DFT results

| Crystal | Symmetry | System | Method | Surface energy [J/m²] |
|---|---|---|---|---|
| PtTl2 | I4/mcm, tetragonal | (110) slab | r2SCAN | 0.36 |